DFT results

DFT (PBEsol) predicts that Zr2CO [R-3m] has a resistivity times mean free path, ρλ (mean over directions) of 11.32 10⁻¹⁶ Ω m², a resistivity times mean free path, ρλ (in the basal plane) of 9.016 10⁻¹⁶ Ω m², a resistivity times mean free path, ρλ (along c) of 23.14 10⁻¹⁶ Ω m², a Poisson's ratio (Hill average) of 0.263, a longitudinal speed of sound in a polycrystal of 7.307 km/s and a transverse speed of sound in a polycrystal of 4.142 km/s.